Calculated properties

Gd2O4Sr (Pnma)
functional: HSE06, on the structure from r²SCAN, of the electrons alone, at long wavelengths
Δn (HSE06): 0.054
refractive index from the HSE06 hybrid functional: 1.964